DFT results

Task: estimate the DFT (PBEsol) result for aluminum sulfide (Al₂S₃) (C2/m).
Answer: unit cell volume 354.1 Å³ and number of atoms in the cell 20

Q: What does r2SCAN meta-GGA give for Ta5NbSn2 (P-4m2)?
A: The unit cell volume is 148.5 Å³, the number of formula units Z is 1 and the volume per atom is 18.56 Å³.